* tetragonal InRu2Y3 (P4/mmm, No. 123): PBEsol unit cell volume 127.5 Å³, number of atoms in the cell 6
* tetragonal Ti4Nd4O9Se5 (P4/mmm, No. 123): r2SCAN unit-cell volume 381.7 Å³, number of atoms in the cell 22
* trigonal Al2TaTi3C2 (P3m1, No. 156): PET-OMat-S (machine-learned potential) unit cell volume (8 atoms) 113.1 Å³, volume per atom 14.14 Å³
* orthorhombic W5Nb2Ta2 (Immm, No. 71): r2SCAN+D3(BJ)-ATM volume of the unit cell 298.3 Å³, number of atoms in the cell 18
* tetragonal RuHf2 (P4/mmm, No. 123): r2SCAN conventional cell volume 111.5 Å³, number of atoms in the cell 6, volume per atom 18.58 Å³
* cubic Al8Pt5Ru3 (Pm-3m, No. 221): r2SCAN cell volume (Z = 1) 220.6 Å³, volume per atom 13.79 Å³
* InAl3As4 (P-43m): PBEsol cell volume 192.3 Å³, number of formula units Z 1
* CsCl-type ScMg: PET-MAD-S 1.6 (machine-learned potential) unit cell volume 46.71 Å³, number of formula units Z 1
* rhombohedral Ag2AuNi (R3m, No. 160): PET-OMat-S (machine-learned potential) unit-cell volume (hexagonal axes) 192.9 Å³, number of atoms in the cell 12
* tetragonal FeRuSc2 (P4/mmm, No. 123): HSE06 (remark: doubtful) conventional cell volume 68.73 Å³, number of atoms in the cell 4, volume per atom 17.18 Å³
* rhombohedral Al2GaIn2P5 (R3m, No. 160): PBE cell volume V (hexagonal axes) 690.3 Å³, number of formula units Z 3, volume per atom 23.01 Å³
* tetragonal PtNi3Si4Ge4 (I4/mmm, No. 139): PBEsol volume of the conventional unit cell 713.1 Å³, number of atoms in the cell 48, volume per atom 14.86 Å³
* Ti2Pt2Ni2InAl (P-4m2): HSE06 unit cell volume 116.8 Å³, number of formula units Z 1, volume per atom 14.60 Å³
* tetragonal AlGaCu2Te4 (I-4, No. 82): PBEsol cell volume V 428.8 Å³, number of formula units Z 2
* face-centered cubic Pd: GFN1-xTB (tight binding) unit-cell volume (4 atoms) 63.31 Å³, volume per atom 15.83 Å³
* trigonal ZnCdTe2 (P3m1, No. 156): PBE+D3(BJ) unit cell volume 124.3 Å³, number of formula units Z 1, volume per atom 31.07 Å³